DFT-r2SCAN predicts that CaAu2Zn2In (P-3m1) has a heat of formation of -0.47 eV/atom. DFT-r2SCAN gives Al3NdO8Pb2 (Pn-3m) an inverse volume compressibility of 107 GPa. r2SCAN+rVV10 predicts that YSbS3 (P21/m) has an average volume per atom of 23.0 Å³/atom. N12-SX gives Li<sub>2</sub>RbBrCl<sub>2</sub> (Immm, no. 71) (ε = +1.6% along [010], all other strain components zero) a calculated E<sub>g</sub> of 6.05 eV. DFT-r2SCAN gives Ni<sub>5</sub>Ba<sub>6</sub>O<sub>15</sub> (R32, no. 155) ((10-10) biaxial strain, ε = +1%) a net spin moment of 0.08 Bohr magnetons per atom. DFT-HSE06 predicts that MoO3 (P63) (-2.4% biaxial strain in the (10-10) plane) has a calculated E<sub>g</sub> of 3.41 eV. Experimentally, unstrained MoO3 (α) has a band gap of 3.0 eV (approximate, reported values vary from 2.7 to 3.2 eV). DFT-r2SCAN gives ReRbO<sub>3</sub>S (P2<sub>1</sub>/c, no. 14) (remark: has imaginary modes) a high-frequency dielectric constant ε<sub>∞</sub> of 2.88, a refractive index of 1.70, a birefringence Δn of 0.105, a below-gap reflectance of 0.067, an electronic polarizability of 12.1 Å³ per formula unit and a frequency of the highest polar LO mode of 986 cm⁻¹. DFT-r2SCAN predicts that GaAl3As4 (I-42m) has a ρ<sub>calc</sub> of 4.09 g/cc, an E<sub>compound</sub> − E<sub>competing</sub> phases of 3 meV atom⁻¹ and an E<sub>coh</sub> per atom of 3.72 eV/atom. r2SCAN+rVV10 predicts that MgRb<sub>2</sub>I<sub>2</sub>Cl<sub>2</sub> (I4/mmm, no. 139) has a compression modulus of 21 GPa. DFT-r2SCAN predicts that Cu2Ge3O8 (C2/m) (at 600 K) has a phonon thermal conductivity in the a direction inside one 100 nm grain of 3.1 W/m·K, a lattice thermal conductivity κ<sub>L</sub> of an individual 100 nm crystallite along the b axis of 4.7 W/m·K and a phonon thermal conductivity in the c direction inside one 100 nm grain of 4.1 W/m·K. TPSS gives SnSi<sub>2</sub>N<sub>4</sub> (P2<sub>1</sub>/m, no. 11) a harmonic average of the effective mass of holes over crystal directions of 1.293 m_0. PET-MAD-S 1.6 (machine-learned potential) gives Zn<sub>3</sub>Cu<sub>3</sub>Mg<sub>2</sub> (Amm2, no. 38) a lowest Γ-point phonon frequency excluding acoustic modes (imaginary reported as negative) of 66.23 cm⁻¹. r2SCAN+rVV10 gives C16H14Cl2CuN4S2 (P21/c) an absolute value of the nuclear quadrupole coupling constant of sulfur of 35.4 MHz, a maximum sulfur nuclear quadrupole resonance (NQR) frequency of 19.8 MHz, a V<sub>zz</sub> at the Cl nucleus of 13.9 ×10²¹ V/m², a η<sub>Q</sub>(Cl) of 0.29, an absolute value of the nuclear quadrupole coupling constant of chlorine of 27.4 MHz and a maximum chlorine nuclear quadrupole resonance (NQR) frequency of 13.9 MHz. DFT-HSE06 predicts that ordered Hf<sub>0.75</sub>Zr<sub>0.25</sub>O<sub>2</sub> (P1, no. 1) has a calculated direct band gap of 6.09 eV, a ρ<sub>calc</sub> of 9.35 g/cc and an E<sub>compound</sub> − E<sub>competing</sub> phases of 23 meV atom⁻¹. DFT-HSE06 predicts that V<sub>N</sub>-C<sub>Si</sub> in β-silicon nitride (P6<sub>3</sub>/m, no. 176) (remark: C_Si–v_N can rearrange into a lower defect) has a binding energy for Fermi level at the valence band maximum (positive = bound) of 2.77 eV, a binding energy for Fermi level in the middle of the gap (positive = bound) of 2.69 eV and a binding energy for neutral pair from neutral constituents (positive = bound) of 2.47 eV. DFT-HSE06 gives CdZn2S3 (Cc) a calculated E<sub>g</sub> of 2.82 eV.